Computed values

## LaMg6In2 (#123)
r2SCAN results
energy above hull: 17 meV/atom
cohesive energy: 2.35 eV/atom
states at Fermi level: 0.36 per eV per atom
unenhanced Sommerfeld coefficient: 7.65 mJ/(mol K²)
density: 3.80 g/cm³

## Zr4Co7Ga6 (Im-3m)
r2SCAN results
energy above hull: 59 meV/atom
cohesive energy: 4.68 eV/atom
states at Fermi level: 0.55 per eV per atom
unenhanced Sommerfeld coefficient: 21.9 mJ/(mol K²)
density: 7.98 g/cm³